First-principles data

According to r²SCAN+rVV10, a (100)-oriented surface of triclinic Na$_{4}$BaTi$_{2}$Si$_{10}$B$_{2}$O$_{30}$ in P$\bar{1}$ has a surface semilocal electron affinity of 3.01 eV and a surface semilocal ionisation energy of 7.08 eV.

At the HSE06 level, monoclinic SiP (silicon phosphide) in C2/m shows a computed layer band gap of 2.59 eV.

According to r²SCAN+rVV10, NaSrZn2GaSi in Fmmm has a magnetic moment of 0.00 μB per atom.

According to r2SCAN, monoclinic Ag$_{2}$Mo$_{3}$Te$_{3}$O$_{16}$ in C2 has a density of 5.54 g/cm³, an energy above competing phases of 8 meV/atom and a cohesive energy of 4.59 eV/atom.

At the r²SCAN+U level, monoclinic SrLaMnTiO$_{6}$ in P2/c shows a formation energy of -3.23 eV per atom.

According to r²SCAN+rVV10 with HSE06 band edges, InGaSb$_{2}$(001) [P$\bar{4}$m2] [zincblende (100)] covered by TaC(100) [Fm$\bar{3}$m] (remark: this method failed a lab check: a barrier's change between two metals on one substrate) has an electron barrier of 0.155 eV and a hole barrier of -0.0430 eV.

At the r2SCAN level, monoclinic Sr$_{2}$ZnRhO$_{6}$ in P2$_{1}$/c shows a formation energy of -1.90 eV per atom.

At the rev-vdW-DF2 level, monoclinic Hf$_{2}$ZrS$_{3}$Se$_{3}$ in Cm shows a volume of 23.6 Å³ per atom.

According to HSE06, substitutional lead on the bismuth site in tetragonal NdBi$_{2}$O$_{4}$Br in P4/mmm (remark: 4f levels left out) has a transition level above valence band (+1/0) of 0.32 eV, a transition level below conduction band (+1/0) of 1.82 eV, a transition level above valence band (0/-1) of 0.46 eV and a transition level below conduction band (0/-1) of 1.68 eV.

According to r2SCAN, crystalline Pt3Ni on amorphous ZrO2 (remark: a learned potential made the glass) has a work function of the parted electrode of 5.581 eV and a unrelaxed work of separation of 1.284 J/m².

According to rev-vdW-DF2, BaCu2SiTe3Se in Cm has a computed smallest direct gap of 0.761 eV.

At the r2SCAN level, cubic ZrAl$_{7}$ in Fm$\bar{3}$m shows a reflectance (450 nm) of 64 %, a reflectance (550 nm) of 69 %, a reflectance (633 nm) of 79 % and a reflectance (650 nm) of 79 %.